HfTi4N4 (space group C2/m)
functional: r2SCAN
unit-cell volume: 198.9 Å³
number of atoms in the cell: 18